Calculated properties

| compound | symmetry | theory | result |
|---|---|---|---|
| orthorhombic InIrMg | Fddd, No. 70 | r2SCAN meta-GGA | magnesium electric field gradient (Vzz) 3.41 ×10²¹ V/m²; EFG asymmetry parameter η at the Mg site 0.98; magnitude of CQ(Mg) 16.4 MHz; highest zero-field quadrupole resonance frequency of the Mg nuclei 4.36 MHz; indium electric field gradient (Vzz) -25.0 ×10²¹ V/m²; EFG asymmetry parameter η at the In site 0.82 |
| orthorhombic Ba2SiAsP | Pmmn, No. 59 | r²SCAN+rVV10 | arsenic electric field gradient (Vzz) 17.6 ×10²¹ V/m²; EFG asymmetry parameter η at the As site 0.56; magnitude of CQ(As) 132 MHz; highest zero-field quadrupole resonance frequency of the As nuclei 69.5 MHz; phosphorus electric field gradient (Vzz) 9.37 ×10²¹ V/m²; EFG asymmetry parameter η at the P site 0.17 |
| tetragonal ScGeSe | P4/nmm, No. 129 | r2SCAN meta-GGA | scandium electric field gradient (Vzz) 0.88 ×10²¹ V/m²; EFG asymmetry parameter η at the Sc site 0.00; magnitude of CQ(Sc) 4.67 MHz; highest zero-field quadrupole resonance frequency of the Sc nuclei 1.00 MHz; germanium electric field gradient (Vzz) -11.7 ×10²¹ V/m²; EFG asymmetry parameter η at the Ge site 0.00 |
| tetragonal FeMnY2Si2 | P-4m2, No. 115 | r2SCAN meta-GGA | iron electric field gradient (Vzz) -2.68 ×10²¹ V/m²; EFG asymmetry parameter η at the Fe site 0.81; silicon electric field gradient (Vzz) -0.81 ×10²¹ V/m²; EFG asymmetry parameter η at the Si site 0.04 |
| tetragonal neptunium disilicide | I4_1/amd, No. 141 | r2SCAN meta-GGA | silicon electric field gradient (Vzz) -2.51 ×10²¹ V/m²; EFG asymmetry parameter η at the Si site 0.14 |
| orthorhombic Mo2Ca3O7 | Cmc2_1, No. 36 | r²SCAN+U | molybdenum electric field gradient (Vzz) -7.65 ×10²¹ V/m²; EFG asymmetry parameter η at the Mo site 0.47; magnitude of CQ(Mo) 4.07 MHz; highest zero-field quadrupole resonance frequency of the Mo nuclei 1.17 MHz |
| rhombohedral ZnCePN | R-3m, No. 166 | r2SCAN meta-GGA | nitrogen electric field gradient (Vzz) -0.32 ×10²¹ V/m²; EFG asymmetry parameter η at the N site 0.00; magnitude of CQ(N) 0.160 MHz; highest zero-field quadrupole resonance frequency of the N nuclei 0.120 MHz |
| tetragonal Ru4YP2 | P4_2/mnm, No. 136 | r2SCAN meta-GGA | phosphorus electric field gradient (Vzz) 1.21 ×10²¹ V/m²; EFG asymmetry parameter η at the P site 0.86 |
| perovskite CoMgH3 | - | r2SCAN meta-GGA | magnesium electric field gradient (Vzz) 0.00 ×10²¹ V/m²; cobalt electric field gradient (Vzz) 0.00 ×10²¹ V/m²; hydrogen electric field gradient (Vzz) 1.18 ×10²¹ V/m²; EFG asymmetry parameter η at the H site 0.00; magnitude of CQ(H) 0.082 MHz; highest zero-field quadrupole resonance frequency of the H nuclei 0.061 MHz |
| tetragonal Ni9MnCr2 | P4/mmm, No. 123 | r2SCAN meta-GGA | chromium electric field gradient (Vzz) 0.38 ×10²¹ V/m²; EFG asymmetry parameter η at the Cr site 0.00; magnitude of CQ(Cr) 1.38 MHz; highest zero-field quadrupole resonance frequency of the Cr nuclei 0.689 MHz; manganese electric field gradient (Vzz) 0.24 ×10²¹ V/m²; EFG asymmetry parameter η at the Mn site 0.00 |
| orthorhombic CaSrGe4 | Immm, No. 71 | r2SCAN meta-GGA | strontium electric field gradient (Vzz) 1.69 ×10²¹ V/m²; EFG asymmetry parameter η at the Sr site 0.83; magnitude of CQ(Sr) 12.5 MHz; highest zero-field quadrupole resonance frequency of the Sr nuclei 1.96 MHz; calcium electric field gradient (Vzz) -1.42 ×10²¹ V/m²; EFG asymmetry parameter η at the Ca site 0.88 |
| orthorhombic Ce4SiBr6 | Pbam, No. 55 | r²SCAN+U | silicon electric field gradient (Vzz) -0.54 ×10²¹ V/m²; EFG asymmetry parameter η at the Si site 0.33 |
| MgRhIn4 | I4/mcm | r2SCAN meta-GGA | magnesium electric field gradient (Vzz) -2.47 ×10²¹ V/m²; EFG asymmetry parameter η at the Mg site 0.00; magnitude of CQ(Mg) 11.9 MHz; highest zero-field quadrupole resonance frequency of the Mg nuclei 3.57 MHz; rhodium electric field gradient (Vzz) 2.85 ×10²¹ V/m²; EFG asymmetry parameter η at the Rh site 0.00 |
| orthorhombic Al4FeZr | Pmma, No. 51 | r2SCAN meta-GGA | zirconium electric field gradient (Vzz) 5.84 ×10²¹ V/m²; EFG asymmetry parameter η at the Zr site 0.84; magnitude of CQ(Zr) 24.8 MHz; highest zero-field quadrupole resonance frequency of the Zr nuclei 6.74 MHz; iron electric field gradient (Vzz) -3.17 ×10²¹ V/m²; EFG asymmetry parameter η at the Fe site 0.10 |
| Rb2PdI3F | Amm2 | r²SCAN+rVV10 | rubidium electric field gradient (Vzz) 2.93 ×10²¹ V/m²; EFG asymmetry parameter η at the Rb site 0.70; magnitude of CQ(Rb) 9.46 MHz; highest zero-field quadrupole resonance frequency of the Rb nuclei 5.10 MHz; fluorine electric field gradient (Vzz) 10.2 ×10²¹ V/m²; EFG asymmetry parameter η at the F site 0.23 |
| triclinic FeSr2SbO6 | P-1, No. 2 | r²SCAN+U | strontium electric field gradient (Vzz) -2.44 ×10²¹ V/m²; EFG asymmetry parameter η at the Sr site 0.46; magnitude of CQ(Sr) 18.0 MHz; highest zero-field quadrupole resonance frequency of the Sr nuclei 2.95 MHz; iron electric field gradient (Vzz) 0.37 ×10²¹ V/m²; EFG asymmetry parameter η at the Fe site 0.29 |
| LaVO3 | Imma | r²SCAN+U | lanthanum electric field gradient (Vzz) -11.5 ×10²¹ V/m²; EFG asymmetry parameter η at the La site 0.91; magnitude of CQ(La) 57.3 MHz; highest zero-field quadrupole resonance frequency of the La nuclei 11.2 MHz; vanadium electric field gradient (Vzz) -5.99 ×10²¹ V/m²; EFG asymmetry parameter η at the V site 0.93 |
| tetragonal Al8Mn4U | I4/mmm, No. 139 | r2SCAN meta-GGA | manganese electric field gradient (Vzz) -5.85 ×10²¹ V/m²; EFG asymmetry parameter η at the Mn site 0.32; magnitude of CQ(Mn) 46.6 MHz; highest zero-field quadrupole resonance frequency of the Mn nuclei 13.7 MHz |
| rhombohedral Rh2Sm3 | R-3, No. 148 | r2SCAN meta-GGA | rhodium electric field gradient (Vzz) -7.39 ×10²¹ V/m²; EFG asymmetry parameter η at the Rh site 0.74 |
| monoclinic CrCu2Tl2Se4 | C2/m, No. 12 | r2SCAN meta-GGA | chromium electric field gradient (Vzz) 1.36 ×10²¹ V/m²; EFG asymmetry parameter η at the Cr site 0.44; magnitude of CQ(Cr) 4.92 MHz; highest zero-field quadrupole resonance frequency of the Cr nuclei 2.54 MHz |
| monoclinic La6GeSb2Se3 | C2/m, No. 12 | r²SCAN+rVV10 | germanium electric field gradient (Vzz) -0.98 ×10²¹ V/m²; EFG asymmetry parameter η at the Ge site 0.95; magnitude of CQ(Ge) 4.67 MHz; highest zero-field quadrupole resonance frequency of the Ge nuclei 0.718 MHz; antimony electric field gradient (Vzz) 1.91 ×10²¹ V/m²; EFG asymmetry parameter η at the Sb site 0.45 |
| trigonal AgFrGeF6 | P312, No. 149 | r2SCAN meta-GGA | francium electric field gradient (Vzz) -14.4 ×10²¹ V/m²; EFG asymmetry parameter η at the Fr site 0.00; silver electric field gradient (Vzz) 6.59 ×10²¹ V/m²; EFG asymmetry parameter η at the Ag site 0.00; germanium electric field gradient (Vzz) 0.076 ×10²¹ V/m²; EFG asymmetry parameter η at the Ge site 0.00 |
| monoclinic RuCa2K3O6 | C2/m, No. 12 | r2SCAN meta-GGA | calcium electric field gradient (Vzz) 3.58 ×10²¹ V/m²; EFG asymmetry parameter η at the Ca site 0.03; magnitude of CQ(Ca) 3.53 MHz; highest zero-field quadrupole resonance frequency of the Ca nuclei 0.757 MHz; ruthenium electric field gradient (Vzz) 0.62 ×10²¹ V/m²; EFG asymmetry parameter η at the Ru site 0.05 |
| C8H18Cl2Cu2S2 | P21/c | r²SCAN+rVV10 | copper electric field gradient (Vzz) 2.36 ×10²¹ V/m²; EFG asymmetry parameter η at the Cu site 0.40; magnitude of CQ(Cu) 12.6 MHz; highest zero-field quadrupole resonance frequency of the Cu nuclei 6.45 MHz; sulfur electric field gradient (Vzz) -16.6 ×10²¹ V/m²; EFG asymmetry parameter η at the S site 0.74 |